Computed values

At the r²SCAN+rVV10 level, Ba3SnN in P63/mmc (remark: metallic, and in good metals electrons carry most of the heat) shows a K/G of 2.72, a compressional wave velocity of 2.66 km s⁻¹, a transverse elastic wave velocity vt of 1.32 km s⁻¹, a Debye sound velocity vD of 1.49 km s⁻¹, a Debye temp. of 137 K and a minimum lattice contribution to the thermal conductivity of 0.28 W m⁻¹ K⁻¹.
At the r²SCAN+rVV10 level, Bi₃Ag in R-3m shows an average volume per atom of 29.2 Å³/atom.
At the r²SCAN with HSE06 band edges level, interstitial O in Ca5Ga6O14 in Cmc21 (in the growth that favours it most) shows a formation energy at the VBM for charge state +2 of 0.18 eV, a formation energy at the VBM for charge state +1 of 0.75 eV, a formation energy at the VBM for charge state 0 of 2.10 eV, a formation energy at the VBM for charge state -1 of 4.55 eV and a formation energy at the VBM for charge state -2 of 7.00 eV.
At the r²SCAN with spin–orbit coupling level, holes in Au₂P₃ in C2/m (remark: The undoped crystal's own electrons and holes change the coefficient by 10 μV/K or more up to 10²⁰ per cm³ at 300 K, up to 10²⁰ at 600 K and up to 10²⁰ at 900 K, and the second set's often at heavier doping and lower temperature too. Those values hang on the overlap, and on giving electrons and holes the same relaxation time. r2SCAN can close a real gap. HSE06 gives these bands no gap) shows a 600 K Seebeck coefficient when doped to 1e+18 carriers per cubic centimeter of 13 μV K⁻¹, a 600 K Seebeck coefficient when doped to 1e+19 carriers per cubic centimeter of 18 μV K⁻¹, a 600 K Seebeck coefficient when doped to 1e+20 carriers per cubic centimeter of 55 μV K⁻¹ and a 600 K Seebeck coefficient when doped to 1e+21 carriers per cubic centimeter of 46 μV K⁻¹.